First-principles data

| Compound | Space group | Method | Remark | Result |
|---|---|---|---|---|
| NiAs-type NbS | P6_3/mmc | r2SCAN | - | strongest Raman line 309 cm-1 |
| amorphous Ta21La19Al7Te53 oxide | - | r2SCAN | a learned potential made the glass | static dielectric constant 17.800 |
| RuP3 | Im-3 | r2SCAN | - | shear modulus 69 GPa; Young's modulus 182 GPa |
| CaZn9In2 | R-3m | r2SCAN | - | electrons per atom (filled shells, Zn 3d) 10; band centre from the Fermi level (filled shells, Zn 3d) -8.02 eV; electrons per atom (filled shells, In 5s) 1.6; band centre from the Fermi level (filled shells, In 5s) -5.43 eV; electrons per atom (filled shells, In 5p) 3.0; band centre from the Fermi level (filled shells, In 5p) -3.71 eV |